First-principles data

| Formula | Symmetry | Case | Functional | ε(1+/0) − Ev [eV] | Ec − ε(1+/0) [eV] | ε(0/1-) − Ev [eV] | Ec − ε(0/1-) [eV] |
|---|---|---|---|---|---|---|---|
| NbS3 (niobium trisulfide) | P21/c, no. 14 | arsenic on the sulfur site, site 4e at 0.13 0.07 0.92 | r2SCAN+rVV10 with HSE06 band edges | 0.56 | 0.54 | 0.98 | 0.12 |